Computed values

According to OFR2, C15 PrPt2 has a unit-cell volume of 463.2 Å³ and a number of formula units Z of 8.

At the r²SCAN+rVV10 level, CuFeCl4 (copper iron chloride) in P-42c, #112 shows a conventional cell volume (12 atoms) of 279.6 Å³.

According to DFT-r2SCAN, Na5Li3Nb8O24 in R-3 has a unit cell volume (hexagonal axes, 240 atoms) of 2926 Å³.

According to DFT-r2SCAN, LiHf4Te8 (lithium hafnium telluride) in C2/m, #12 has a unit cell volume (Z = 2) of 786.2 Å³.